With DFT-r2SCAN, we obtain for orthorhombic H3RbSn [Pnma, no. 62] an energy above the hull (EAH) of 23 meV/atom, an energy of cohesion of 2.34 eV per atom, a density of 3.27 g cm⁻³ and an energy of formation including the spin-orbit interaction of -0.135 eV per atom. Calculations on half-Heusler PtSnTi with DFT-r2SCAN yield a thermal expansion contribution to the band gap temperature coefficient at 300 K of -0.02 meV/K, a lattice expansion contribution to the zero-point renormalization of the band gap of -3 meV and a ΔEg(300 K) from thermal expansion (incl. zero-point) of -8 meV. Calculations on tetragonal Nb2Pd9Y [I4/mmm, no. 139] with DFT-r2SCAN (remark: metallic, and in good metals electrons carry most of the heat) yield a Pugh's ratio B/G of 2.39, a longitudinal acoustic velocity of 5.09 km s⁻¹, a S-wave velocity VS of 2.64 km s⁻¹, an average acoustic velocity of 2.95 km s⁻¹, a characteristic Debye temperature Θ of 349 K and a κ_min of 0.91 W m-1 K-1. With r²SCAN+rVV10, we obtain for trigonal CsI8In2Li [P-3, no. 147] an enthalpy of formation of -0.96 eV per atom. Calculations on Cr on Al's site in chalcopyrite AgAlS2 [I-42d] with DFT-HSE06 yield a (+1/0) CTL above the VBM of 0.55 eV, a (+1/0) CTL below the CBM of 2.60 eV, a (0/−1) CTL above the VBM of 1.69 eV and a (0/−1) CTL below the CBM of 1.46 eV. With DFT-r2SCAN, we obtain for AuRh on a-HfO2 (remark: a learned potential made the glass) a work function of the metal surface exposed by separating the interface of 5.01 eV and an unrelaxed work of separation of 0.816 J/m^2. With DFT-r2SCAN, we obtain for a (111)-oriented surface of orthorhombic Ga10PdTi4Zn [Immm, no. 71] (remark: on (111), with the saddle 0.08 eV below the gas) a DFT-r2SCAN reaction barrier for H2 dissociation starting from the free molecule and clean surface of 0 eV. With r²SCAN+U, we obtain for Cu2Mn3O8 [C2] a saturation magnetization of 0.62 T. Calculations on tetragonal CeP2Rh2 [P4/nmm, no. 129] with DFT-r2SCAN yield a calculated Eg of 0.00 eV. Calculations on monoclinic Ba7Nb28O43 [P2/m, no. 10] with DFT-r2SCAN yield a volume per atom of 13.1 Å^3/atom. With HSE06 + SOC, we obtain for n-type conduction in monoclinic C12H24CaCl2N6O7 [C2, no. 5] a Seebeck coefficient (1e+18 cm⁻³ doping, 300 K) of -706 μV/K, a Seebeck coefficient (1e+19 cm⁻³ doping, 300 K) of -508 μV/K, a Seebeck coefficient (1e+20 cm⁻³ doping, 300 K) of -314 μV/K and a Seebeck coefficient (1e+21 cm⁻³ doping, 300 K) of -133 μV/K. Calculations on monoclinic As4Mn3O16Zn3 [P21/c, no. 14] with r²SCAN+U yield an energy separation to the next valence band of the same spin of 0.00 eV.